First-principles data

[rev-vdW-DF2] Sn2Se3 (tin selenide) (P-3m1, no. 164): magnetic moment per atom = 0.0 μB/atom
[r²SCAN+U] CsBaPuBr6 (P-31c): magnetic moment per atom = 0.6 μB/atom
[r²SCAN+U] I1 Mn1 Ni1 O6 (C2/c, no. 15): magnetic moment per atom = 0.7 μB/atom
[r2SCAN meta-GGA] As4 Cu12 S13 (I-43m, no. 217) (remark: the magnetic order is undecided): magnetic moment per atom = 0.1 μB/atom
[DFT-LDA] Ba2RuZnO6 (barium ruthenium zinc oxide) (Fm-3m, no. 225) (remark: not the ground state): magnetic moment per atom = 0.2 μB/atom
[r2SCAN meta-GGA] Nb3TcO10 (niobium technetium oxide) (C2/m, no. 12): magnetic moment per atom = 0.0 μB/atom
[MS-PBEl] Co2InS2 (cobalt indium sulfide) (I4/mmm, no. 139): magnetic moment per atom = 0.3 μB/atom
[r2SCAN meta-GGA] NpAu2Si2 (neptunium gold silicide) (I4/mmm, no. 139): magnetic moment per atom = 0.0 μB/atom